First-principles data

Crystal & Space group & Case & Functional & Remark & Result & lab value \\
\hline
C15 Laves phase TaV₂ & - & 600 K & r²SCAN & - & size of cubic forces relative to harmonic forces in per cent for classical thermal motion 13; four-phonon share of heat-carrying phonon scattering in per cent 7; percent of lattice heat conduction due to interband phonon tunneling 1 & - \\
ScBiRu2O6 & R3 & - & HSE & doubtful: the average over energy may be far from the value at the Fermi level itself, and can even change the other way & electronic density of states near the Fermi level (within about 0.4 eV) 0.365 states/eV per atom & - \\
α-B & R-3m & +1.2% biaxial strain in the (0001) plane & r2SCAN+D4 & - & lowest Γ-point phonon frequency excluding acoustic modes (imaginary reported as negative) 487.5 1/cm; average high-frequency dielectric constant 8.994; zero-frequency electronic refractive index (directional average) 2.999; n_e − n_o -0.434 & unstrained B (beta-rhombohedral, R-3m): electronic permittivity = 8.4 (polycrystal, short-wavelength side of the 21 um absorption band); unstrained B (phase not stated): refractive index = 3.4 \\
donpeacorite (MgMnSi₂O₆) & - & - & r2SCAN+U & - & E_hull 0.0 meV per atom; calculated density 3.56 g/cm^3 & MgMnSi2O6 (kanoite, P21/c): density = 3.66 g/cm³ \\